Calculated properties

r²SCAN predicts that the strontium aluminum silicide Sr$_2$Al$_7$Si [P$\bar{4}$m2, tetragonal] (remark: metallic, and in good metals electrons carry most of the heat) has a Wiedemann–Franz estimate of the electron thermal conductivity in PBEsol at 300 K of 23 W m⁻¹ K⁻¹, a B/G ratio of 1.80, a v$_l$ of 5.86 km s⁻¹, a sound velocity v$_T$ (shear mode) of 3.31 km s⁻¹, an average speed of sound of 3.68 km s⁻¹, a Debye temperature (Θ$_D$) of 391 K and a glass limit of κ$_{lat}$ of 0.88 W m⁻¹ K⁻¹.